Calculated properties

Task: estimate the r2SCAN result for Na3Ca2BiO6 (sodium calcium bismuth oxide) [Fddd].
Answer: Bi a-axis RMS displacement at 298 K 0.063 Å, rms vibrational amplitude of Bi in the b direction at 298 K 0.062 Å, root-mean-square displacement of bismuth along the c axis at 298 K 0.059 Å, O a-axis RMS displacement at 298 K 0.082 Å, rms vibrational amplitude of O in the b direction at 298 K 0.083 Å and root-mean-square displacement of oxygen along the c axis at 298 K 0.081 Å

Task: estimate the r2SCAN result for Na3Ca3AlP4 (sodium calcium aluminum phosphide) [P63mc].
Answer: root-mean-square displacement of sodium along the c axis at 298 K 0.163 Å, rms vibrational amplitude of sodium in a direction perpendicular to c at 298 K 0.139 Å, root-mean-square displacement of calcium along the c axis at 298 K 0.099 Å, rms vibrational amplitude of calcium in a direction perpendicular to c at 298 K 0.112 Å, root-mean-square displacement of aluminum along the c axis at 298 K 0.092 Å and rms vibrational amplitude of aluminum in a direction perpendicular to c at 298 K 0.086 Å

Q: What does r2SCAN+rVV10 give for Cu2GaAlTe4 (copper gallium aluminum telluride) [I-4]?
A: The root-mean-square displacement of tellurium along the c axis at 298 K is 0.100 Å and the rms vibrational amplitude of tellurium in a direction perpendicular to c at 298 K is 0.100 Å.

Q: What does r2SCAN give for Ta2N [P-31m]?
A: The root-mean-square displacement of tantalum along the c axis at 298 K is 0.049 Å, the rms vibrational amplitude of tantalum in a direction perpendicular to c at 298 K is 0.050 Å, the root-mean-square displacement of nitrogen along the c axis at 298 K is 0.058 Å and the rms vibrational amplitude of nitrogen in a direction perpendicular to c at 298 K is 0.056 Å.

Q: What does r2SCAN give for AlB2-type BaGa2 [P6/mmm]?
A: The root-mean-square displacement of barium along the c axis at 298 K is 0.110 Å, the rms vibrational amplitude of barium in a direction perpendicular to c at 298 K is 0.114 Å, the root-mean-square displacement of gallium along the c axis at 298 K is 0.127 Å and the rms vibrational amplitude of gallium in a direction perpendicular to c at 298 K is 0.097 Å.

Q: What does r2SCAN give for lautite (CuAsS)?
A: The S a-axis RMS displacement at 298 K is 0.091 Å, the rms vibrational amplitude of S in the b direction at 298 K is 0.099 Å and the root-mean-square displacement of sulfur along the c axis at 298 K is 0.093 Å.

Q: What does r2SCAN give for Ag2AlBO4 [I-4]?
A: The root-mean-square displacement of oxygen along the c axis at 298 K is 0.095 Å and the rms vibrational amplitude of oxygen in a direction perpendicular to c at 298 K is 0.086 Å.

Q: What does r2SCAN+rVV10 give for gamma-germanium(II) selenide [P63mc]?
A: The root-mean-square displacement of germanium along the c axis at 298 K is 0.180 Å, the rms vibrational amplitude of germanium in a direction perpendicular to c at 298 K is 0.103 Å, the root-mean-square displacement of selenium along the c axis at 298 K is 0.180 Å and the rms vibrational amplitude of selenium in a direction perpendicular to c at 298 K is 0.096 Å.